Calculated properties

When Na2CuMnF8 (space group Cmmm) is calculated with r2SCAN+U, the mean Bader charge (Na) is 0.91 e, the mean Bader charge (Cu) is 1.45 e, the mean Bader charge (Mn) is 2.28 e and the mean Bader charge (F) is -0.69 e. When CaNbF₆ (space group #2) is calculated with r²SCAN, the field gradient Vzz (Ca) is 0.198 ×10²¹ V/m², the field gradient's asymmetry (Ca) is 0.04, the quadrupole coupling size (Ca) is 0.195 MHz, the highest NQR line (Ca) is 0.042 MHz, the field gradient Vzz (Nb) is -13.7 ×10²¹ V/m² and the field gradient's asymmetry (Nb) is 0.02. When ZnSnSbP (space group Cc) is calculated with an optimally tuned hybrid (PBE-based), the tuned share of exact exchange at short range is 24.9 % and the spread of the Wannier function that it's tuned on is 4.12 Å². We ran r2SCAN and r2SCAN+rVV10 on Bi2ZnF12 (space group P-1) and found that its static permittivity is 6.5. Experimentally, unstrained CaF2 (Fm-3m) has an electronic permittivity of 2.04. Experimentally, unstrained CaF2 (fluorspar, Fm-3m) has a refractive index of 1.434 (at 589 nm). When CaF₂ (space group #225) (-1% uniaxial strain along [110]) is calculated with r²SCAN, the lowest optical phonon at the zone centre (negative if imaginary) is 257.5 cm⁻¹, the mean electronic relative permittivity is 2.194 and the long-wavelength refractive index (mean over directions) is 1.481. When VSbO₂ (space group #12) is calculated with r2SCAN+U, the colour CIELAB (L*) is 84, the colour CIELAB (a*) is -1, the colour CIELAB (b*) is 4 and the colour CIELAB (C*) is 4. We ran r²SCAN on CaB₁₂C₂ (space group #74) and found that its field gradient Vzz (Ca) is 3.37 ×10²¹ V/m², its field gradient's asymmetry (Ca) is 0.48, its quadrupole coupling size (Ca) is 3.33 MHz, its highest NQR line (Ca) is 0.696 MHz, its field gradient Vzz (C) is 2.76 ×10²¹ V/m² and its field gradient's asymmetry (C) is 0.13. We ran r2SCAN with HSE06 band edges on O on N's site in α-SrCN2 (space group Pnma) (site 4c at 0.42 0.25 0.32, in the growth that favours it most) and found that its formation energy with Fermi level at valence band top (charge +1) is -0.69 eV, its formation energy with Fermi level at valence band top (charge 0) is 2.40 eV and its formation energy with Fermi level at valence band top (charge -1) is 5.70 eV. We ran HSE on CaTlInPbI₆ (space group #146) and found that its calculated smallest direct gap is 3.317 eV and its hole mass (harmonic mean over directions) is 4.097 m_e. When Ag₂Al₃ (space group #139) is calculated with SCAN+rVV10, the volume is 16.3 Å³/atom. When EuBr₂F (space group #194) is calculated with r2SCAN+rVV10, the site moments (Eu) is 6.11 μB and the site moments (Br) is -0.12 μB. We ran r2SCAN+rVV10 with HSE06 band edges on Li_Zn in Y₂ZnSe₄ spinel (in the growth that favours it most) and found that its formation energy with Fermi level at valence band top (charge 0) is 0.86 eV and its formation energy with Fermi level at valence band top (charge -1) is 0.91 eV. We ran r2SCAN+rVV10 on Fᵢ[0] in TaW₄S₉Te (space group #160) (45-atom cell, from the pure elements) (remark: doubtful: the cells may differ in a second way, such as a distortion that only some of them made, so their differences needn't come from the stated change) and found that its defect formation energy is -0.83 eV. When Ba₆Rh₂Pt (space group #162) is calculated with r²SCAN, the states at Fermi level with spin-orbit coupling is 0.53 per eV per atom. We ran r²SCAN on CdGaON (space group #29) and found that its rms displacement along one axis (N, 0 K) is 5.1 pm, its rms displacement along one axis (N, 300 K) is 7.4 pm, its rms displacement along one axis (O, 0 K) is 5.6 pm, its rms displacement along one axis (O, 300 K) is 8.9 pm, its rms displacement along one axis (Ga, 0 K) is 3.6 pm and its rms displacement along one axis (Ga, 300 K) is 6.8 pm. When Ba₂ZnSb₂ (space group #72) is calculated with r2SCAN+rVV10 shifted to the HSE06 gap, the calculated onset above band gap is 0.30 eV, the onset of direct absorption at 10 per μm is 1.84 eV, the direct absorption at 589 nm is 21 per μm and the efficiency of an ideal solar cell 0.5 μm thick by direct absorption is 20.6 %.